Simulation summary

derived from G0W0 from HSE06 run on rhombohedral Rb₃S₂F (#167) finished: widening of HSE06's gap by G0W0 = 1.73 eV